Crystal  Space group  Method  Result
CsRb3Se2  P-4m2, #115  hybrid DFT (HSE06)  unit cell volume 272.8 Å³; number of formula units Z 1; volume per atom 45.46 Å³
CaMn16O32  Pm, #6  r2SCAN+U  unit cell volume (49 atoms) 542.4 Å³
BaPd2Ga  Pmmn, #59  DFT (r2SCAN)  unit cell volume 189.2 Å³; number of formula units Z 2
ZrCu2Hg  Fm-3m  WC  unit cell volume 252.6 Å³; number of atoms in the cell 16
CuPdVO6  P4_2nm, #102  DFT (r2SCAN)  unit cell volume (Z = 2) 179.1 Å³; volume per atom 9.950 Å³
Ta2ReRu  Fm-3m, #225  vdW-DF-C09  unit cell volume 252.9 Å³; number of formula units Z 4
Be5Ge3Si2N10  Cm, #8  DFT (PBE)  unit cell volume 362.0 Å³; number of atoms in the cell 40
MgGa2SiAs4  I-42m, #121  DFT (PBEsol)  unit cell volume 368.5 Å³; number of atoms in the cell 16
CsSrCaO6I  R3, #146  DFT (r2SCAN)  unit cell volume (hexagonal axes) 513.9 Å³; number of formula units Z 3
Y4BSe2S  Cmmm, #65  DFT (LDA)  unit cell volume 338.4 Å³; number of atoms in the cell 16
gamma-MoC  P-6m2  DFT (r2SCAN)  unit cell volume (2 atoms) 20.70 Å³; volume per atom 10.35 Å³
Cd3ZnS2Te2  P3m1, #156  hybrid DFT (HSE06)  unit cell volume (8 atoms) 229.4 Å³
Na8IrPtO8  P4/m  DFT (PBEsol)  unit cell volume (Z = 1) 237.2 Å³; volume per atom 13.18 Å³
Pb2Hg3Se5  I-4m2  PET-MAD-S 1.6 (machine-learned potential)  unit cell volume (Z = 2) 667.7 Å³
Na9CoSi6O18  R-3, #148  r2SCAN+rVV10  unit cell volume (hexagonal axes) 1138 Å³; number of formula units Z 3
MgBi2O6  P-31m  LAK  unit cell volume (9 atoms) 117.7 Å³
ZrVNbSb  I4/mmm, #139  HISS  unit cell volume 294.3 Å³; number of formula units Z 4; volume per atom 18.39 Å³
HfTi2PtAu2Al3  Amm2, #38  optB88-vdW  unit cell volume (Z = 2) 309.7 Å³
Li2Tl2STe3  C2  DFT (r2SCAN)  unit cell volume (16 atoms) 502.7 Å³; volume per atom 31.42 Å³
Ti3In5  Cmmm, #65  DFT (r2SCAN)  unit cell volume (Z = 2) 325.6 Å³
BaFe2OS2  Pmmn, #59  SevenNet-0 (machine-learned potential)  unit cell volume 272.3 Å³; number of atoms in the cell 12; volume per atom 22.69 Å³
Tb2W2Si2C  C2/m, #12  DFT (PBEsol)  unit cell volume (14 atoms) 241.8 Å³; volume per atom 17.27 Å³
tin diiodide (SnI2)  Pnma, #62  r2SCAN+rVV10  unit cell volume 463.7 Å³; number of atoms in the cell 12; volume per atom 38.64 Å³
Zn2SSe  P-4m2  DFT (r2SCAN)  unit cell volume 84.31 Å³; number of formula units Z 1; volume per atom 21.08 Å³
Y2Al3In3N8  R-3m, #166  DFT (PBEsol)  unit cell volume (hexagonal axes, 48 atoms) 547.7 Å³; volume per atom 11.41 Å³
KMnCl3  Imma  r2SCAN+U+rVV10  unit cell volume (Z = 4) 492.0 Å³
quartz (silicon dioxide)  P3_221, #154  Tersoff (force field)  unit cell volume 123.6 Å³; number of atoms in the cell 9; volume per atom 13.74 Å³
CdZnSeTe  R3m, #160  DFT (PBE)  unit cell volume (hexagonal axes) 289.7 Å³; number of formula units Z 3; volume per atom 24.14 Å³
Pb2Zn2SeTe3  Pmm2, #25  DFT (PBEsol)  unit cell volume 212.9 Å³; number of formula units Z 1; volume per atom 26.61 Å³
InPbI2Br  Cm  PET-MAD-S 1.6 (machine-learned potential)  unit cell volume (Z = 4) 840.3 Å³
Sr2CaMgO4  I-4m2  r2SCAN+D3(BJ)  unit cell volume 229.7 Å³; number of formula units Z 2; volume per atom 14.36 Å³
Pb4Sn2SeSTe4  Cm, #8  DFT (PBEsol)  unit cell volume 728.9 Å³; number of atoms in the cell 24